Computed values

| Formula | Space group | Method | ⟨q<sub>Bader</sub>⟩(Cs) [e] | ⟨q<sub>Bader</sub>⟩(Ge) [e] | ⟨q<sub>Bader</sub>⟩(Sb) [e] | ⟨q<sub>Bader</sub>⟩(Cl) [e] |
|---|---|---|---|---|---|---|
| Cs<sub>4</sub>GeSb<sub>2</sub>Cl<sub>12</sub> | R-3m | r2SCAN+rVV10 | 0.89 | 1.19 | 1.66 | -0.67 |